Simulation summary

- WOs in No. 221: r2SCAN mass per unit volume 20.50 g/cm^3, cohesive energy (E_coh) 7.59 eV per atom, density of states at the Fermi level 1.336 per eV per atom
- MnFeF4 in Pnc2: r2SCAN+U separation of the two highest valence bands in the VBM spin channel 0.96 eV
- LiScIrP in No. 216: PBEsol (remark: doubtful: the gap is so narrow that the bands may be inverted) orientationally averaged effective hole mass (harmonic average) 0.300 m_e
- NaSr4B3N6 in No. 229: r2SCAN G-modulus 44 GPa, elastic modulus (E) 111 GPa
- Pd6AlSn2 in No. 189: r2SCAN mean imaginary dielectric constant ε₂ due to interband transitions at wavelengths of 800 to 2500 nm 17
- ZB GaAs, point defect Ru_Ga: r2SCAN with HSE06 band edges no. of unpaired e⁻ (charge +1) 0.00, no. of unpaired e⁻ (charge 0) 1, no. of unpaired e⁻ (charge -1) 0.00
- LiSrSeI in R-3m: r2SCAN+rVV10 first-neighbor distance r(Li–Se) 2.55 Å, first-neighbor distance r(Sr–Se) 3.13 Å, first-neighbor distance r(Sr–I) 3.23 Å
- HoNi4Cd in No. 216: r2SCAN optical reflectivity R at 450 nm 45 %, optical reflectivity R at 550 nm 61 %, optical reflectivity R at 633 nm 67 %, optical reflectivity R at 650 nm 68 %
- Li4Y3PuTe8 in No. 166: r2SCAN+rVV10 Pu local moment 4.95 μ_B
- Er3CuSnS7 in No. 173, point defect v_Cu, at the chemical potential limit most favorable to the defect: r2SCAN with HSE06 band edges energy of defect formation with the Fermi level at the gap centre 0.41 eV
- InPO4·2H2O in P21/c, (010) surface, ending in H (out of OH2) over half a plane of O, OH (out of OH2) and PO, from the bulk band edges: HSE06 CBM depth below vacuum 2.67 eV
- double perovskite Sr2AlTaO6 in Fm-3m, -2.4% uniaxial strain along [001]: ωB97X calculated band-gap energy 10.33 eV